DFT results

When BeNd2Sb4 in P-4m2 is calculated with r2SCAN+rVV10, the conventional cell volume is 182.0 Å³, the number of formula units Z is 1 and the volume per atom is 26.00 Å³.

We ran PET-OMAD-S (machine-learned potential) on ScAl3N4 in Amm2 and found that its unit cell volume is 182.6 Å³, its number of formula units Z is 2 and its volume per atom is 11.41 Å³.

When VRu7 in P-6m2 is calculated with DFT-PBEsol, the volume of the unit cell is 106.1 Å³ and the number of formula units Z is 1.

We ran PBEsol+D3(BJ) on CdTe2Zn in R3m and found that its unit cell volume (hexagonal axes) is 359.0 Å³ and its number of formula units Z is 3.

We ran r2SCANh on ScWO4 in C2/m and found that its unit cell volume (Z = 4) is 274.3 Å³.

When BiNaO6Ti2 in I4mm is calculated with r2SCAN+rVV10, the unit cell volume (Z = 2) is 244.6 Å³.

We ran DFT-r2SCAN on Ti5TaSb2 in P-4m2 and found that its unit cell volume is 143.2 Å³ and its number of formula units Z is 1.

We ran DFT-r2SCAN on Be2Mn in P63/mmc and found that its unit cell volume (12 atoms) is 112.2 Å³.

When NNb in I41md is calculated with SevenNet-0 (machine-learned potential), the volume of the conventional unit cell is 88.61 Å³ and the number of atoms in the cell is 8.

When AsLi2PSr2 in P-6m2 is calculated with DFT-r2SCAN, the unit cell volume (6 atoms) is 137.9 Å³.

We ran r2SCAN+rVV10 on C17H14ClFN2O in P-1 and found that its unit cell volume (Z = 2) is 705.6 Å³ and its volume per atom is 9.800 Å³.

We ran DFT (LDA) on Ga2Al3As2SbP2 in Cm and found that its conventional cell volume (20 atoms) is 448.5 Å³.

We ran r2SCAN+U on MnNaO4V in P-1 and found that its cell volume (Z = 2) is 181.9 Å³.

We ran DFT-PBEsol on Ru2Al3 in I4/mmm and found that its unit cell volume is 134.6 Å³ and its number of formula units Z is 2.

We ran DFT-r2SCAN on CGeSi in P-3m1 and found that its cell volume (Z = 2) is 88.70 Å³.

When Al2CuLi in Fm-3m is calculated with WC, the cell volume V is 217.2 Å³ and the number of formula units Z is 4.

When CsF5Zn2 in Cc is calculated with DFT-PBE, the unit-cell volume (Z = 4) is 597.8 Å³.

We ran DFT-r2SCAN on FeLiO2 in Fd-3m and found that its cell volume V (Z = 16) is 579.2 Å³.

When K5O3Rb in P4/nmm is calculated with DFT-PBEsol, the unit cell volume (Z = 2) is 386.1 Å³.

We ran DFT-PBEsol on Sc3AlN4 in Pmmm and found that its volume of the conventional unit cell (8 atoms) is 84.42 Å³.

We ran optB88-vdW on Al4Pd2Zn in Cmmm and found that its volume of the conventional unit cell (14 atoms) is 226.4 Å³.

We ran PET-OMat-S (machine-learned potential) on Co2Pt3Cu in P4/mmm and found that its volume of the conventional unit cell is 81.56 Å³ and its number of formula units Z is 1.

We ran DFT-PBE on Al2BBi4Ga in P3m1 and found that its unit cell volume is 241.7 Å³ and its number of formula units Z is 1.

We ran DFT-r2SCAN on AgAlCu in F-43m and found that its conventional cell volume (Z = 4) is 201.9 Å³.